First-principles data

- NbW2MoB4 (Amm2): DFT-r2SCAN interband ε2 (3 eV) 14, interband ε2 (5 eV) 15
- In2RhSc (Cmcm): DFT-r2SCAN interband ε2 (0.5 eV) 47, interband ε2 (0.75 eV) 22, interband ε2 (1 eV) 15, interband ε2 (1.25 eV) 18, interband ε2 (1.5 eV) 21, interband ε2 (2 eV) 23
- Mn3Pt (P6_3/mmc): DFT-r2SCAN interband ε2 (3 eV) 17, interband ε2 (5 eV) 8.7
- IrO3Sr (C2/c): DFT-r2SCAN interband ε2 (3 eV) 5.1, interband ε2 (5 eV) 2.7
- AlAuMn (P6_3/mmc): DFT-r2SCAN interband ε2 (0.5 eV) 47, interband ε2 (0.75 eV) 40, interband ε2 (1 eV) 37, interband ε2 (1.25 eV) 30, interband ε2 (1.5 eV) 25, interband ε2 (2 eV) 22
- Y2Pt9Sn (P4/mmm): DFT-r2SCAN interband ε2 (0.5 eV) 43, interband ε2 (0.75 eV) 43, interband ε2 (1 eV) 34, interband ε2 (1.25 eV) 22, interband ε2 (1.5 eV) 22, interband ε2 (2 eV) 30
- InMg4Pd (I4/mcm): DFT-r2SCAN interband ε2 (3 eV) 6.0, interband ε2 (5 eV) 2.7
- Ba2Ga3Pd2 (C2/m): DFT-r2SCAN interband ε2 (0.5 eV) 58, interband ε2 (0.75 eV) 40, interband ε2 (1 eV) 29, interband ε2 (1.25 eV) 21, interband ε2 (1.5 eV) 17, interband ε2 (2 eV) 14
- CuLa2Pt (P2_1/m): DFT-r2SCAN interband ε2 (3 eV) 10, interband ε2 (5 eV) 7.2
- BaGe2Mg4Si (P4/mmm): DFT-r2SCAN interband ε2 (0.5 eV) 1.8, interband ε2 (0.75 eV) 1.8, interband ε2 (1 eV) 2.1, interband ε2 (1.25 eV) 6.0, interband ε2 (1.5 eV) 11, interband ε2 (2 eV) 17
- CuInLaPd (R3m): DFT-r2SCAN interband ε2 (0.5 eV) 60, interband ε2 (0.75 eV) 38, interband ε2 (1 eV) 22, interband ε2 (1.25 eV) 18, interband ε2 (1.5 eV) 15, interband ε2 (2 eV) 8.9
- LaNi5Zn7 (Imm2): DFT-r2SCAN interband ε2 (0.5 eV) 115, interband ε2 (0.75 eV) 62, interband ε2 (1 eV) 43, interband ε2 (1.25 eV) 29, interband ε2 (1.5 eV) 23, interband ε2 (2 eV) 20